Simulation summary

compound; space group; method; DOS effective mass md* of the conduction band [m_0]; Nc at 300 K [per cm³]; energy difference between the first and second conduction bands [eV]; mh* [m_0]; valence-band density-of-states effective mass [m_0]; effective density of states at the valence band edge at 300 K [per cm³]
Ba1 F6 Se1; R3̄m; r²SCAN; 3.3; 1.5e+20; 0.66; 4.1; 13; 1.2e+21